| Compound | Space group | Theory | Result |
|---|---|---|---|
| LiAgBa₂Te₂F₂ | P4̄m2, tetragonal | HSE06 | cell volume 199.9 Å³; number of formula units Z 1; volume per atom 24.98 Å³ |
| AlGa₂BN₄ | P4̄2m, tetragonal | PET-OMAD-S (machine-learned potential) | volume of the conventional unit cell 76.68 Å³; number of formula units Z 1; volume per atom 9.586 Å³ |